DFT results

alpha-N$_2$O$_4$ by r2SCAN+U+rVV10 -> formation energy from the elements -0.27 eV per atom